First-principles data

crystal & symmetry & system & functional & remark & result \\
\hline
InAsS & P2$_{1}$/m & p-type carriers & r2SCAN with spin–orbit coupling & The undoped crystal's own electrons and holes change the coefficient by 10 μV/K or more up to 10²⁰ per cm³ at 300 K, up to 10²⁰ at 600 K and up to 10²⁰ at 900 K, and the second set's often at heavier doping and lower temperature too. Those values, of which some even have their sign reversed, hang on the overlap, and on giving electrons and holes the same relaxation time. r2SCAN can close a real gap. HSE06 gives these bands no gap & thermoelectric power (TEP) at 300 K with doping of 1e+21 per cubic centimetre 20 uV/K \\
BaLaCuTeSe$_{2}$ & Cmcm & free carriers (electrons) & HSE06 with spin–orbit coupling & - & thermoelectric power (TEP) at 300 K with doping of 1e+18 per cubic centimetre -431 uV/K; thermoelectric power (TEP) at 300 K with doping of 1e+19 per cubic centimetre -237 uV/K; thermoelectric power (TEP) at 300 K with doping of 1e+20 per cubic centimetre -81 uV/K \\